Simulation summary

Crystal; Symmetry; Functional; Calculated Eg (one spin channel) [eV]
rhombohedral Fe2Ni3O24P6V; R3, No. 146; HSE06; 2.29
rhombohedral F12MgRb2Zn3; R-3m, No. 166; HSE06; 8.01
trigonal Cr5Te6; P-31c, No. 163; HSE06; 1.51
cubic O12ScSr4Ti3; Im-3m, No. 229; HSE06; 4.13
triclinic Al2As4Cu4Ga2MgO20; P1, No. 1; HSE06; 2.71
monoclinic Br8Pu2Tl3; C2/m, No. 12; HSE06; 3.81
monoclinic MgNi2O4; Cm, No. 8; HSE06; 2.22
rhombohedral C4Cd3O12Rb; R32, No. 155; HSE06; 5.45
orthorhombic Ba2F8K3; Cmmm, No. 65; HSE06; 8.82
rhombohedral CeO8Pa3; R-3m, No. 166; HSE06; 5.52
cubic GaMg6O8; Fm-3m, No. 225; HSE06; 6.71
orthorhombic F7SrZn2; Cmmm, No. 65; HSE06; 7.76